Computed values

Calculations on electrons in 2H-WS2 with PBEsol on HSE06 bands + SOC yield a total density-of-states effective mass at room temperature of 1.8 m_0, an effective DOS at room temperature of 6.1 ×10¹⁹ per cm³, a modelled thermoelectric power at 1 × 10¹⁸ carriers/cm³ and 300 K of -500 μV/K, a modeled maximum power factor at room temperature of 39 μW/(cm K²), an electronic dielectric constant of 10.1 and a static dielectric constant of 10.1.